DFT results

Crystal & Space group & Method & Remark & Magnetic moment per atom [Bohr magnetons per atom] \\
\hline
CsN3 & R-3m & r2SCAN & - & 0.00 \\
AgBiI4 & Imma & PBE & - & 0.00 \\
NaMn$_{2}$SbTe & I4$_{1}$md & r2SCAN+rVV10 & - & 0.00 \\
rock-salt KBr & - & HSE06 & - & 0.00 \\
Fe$_{2}$NBr$_{2}$ & I4/mmm & r2SCAN+rVV10 & - & 0.00 \\
Ag$_{3}$PS$_{4}$ & Pmn2$_{1}$ & r2SCAN & - & 0.00 \\
BaIr$_{2}$B$_{2}$H & I4mm & r2SCAN & - & 0.00 \\
Cs$_{2}$CaGeI$_{6}$ & Amm2 & r2SCAN+rVV10 & - & 0.00 \\
Pd$_{3}$CdH$_{2}$ & Cmmm & r2SCAN & - & 0.00 \\
Sc$_{3}$TcAl$_{3}$Ge$_{2}$ & P$\bar{6}$2m & r2SCAN & - & 0.00 \\
KTeO3 & Fm-3m & r2SCAN & - & 0.00 \\
Ag$_{2}$GeTe$_{3}$ & Cc & r2SCAN+rVV10 & - & 0.00 \\
SnTaSe2 & P-6m2 & r2SCAN+rVV10 & - & 0.00 \\
ZrGaSb & P4/nmm & r2SCAN & - & 0.00 \\
Hf$_{2}$Ta$_{3}$Ge$_{3}$C & P6$_{3}$/mcm & r2SCAN & - & 0.00 \\
NaCuTe & P4/nmm & r2SCAN+rVV10 & - & 0.00 \\
Cs3NiO2(O2)2 & P-1 & r2SCAN+U & - & 0.10 \\
CaNi(SeO3)2 & C2/c & r2SCAN+U & the magnetic order is undecided & 0.20 \\
Ta$_{4}$NiSi & P4/mcc & r2SCAN & - & 0.00 \\
CeCl2F6 & C2 & r2SCAN+rVV10 & - & 0.00 \\
AlB2-type YbB$_{2}$ & - & PBE & - & 0.00 \\
KNaNi$_{2}$F$_{6}$ & Fm$\bar{3}$m & PBE & - & 0.00 \\
LaCoBN & P4/nmm & r2SCAN+rVV10 & - & 0.00 \\
Mg$_{2}$Mn$_{2}$P$_{2}$O & I4/mmm & r2SCAN+rVV10 & - & 0.00 \\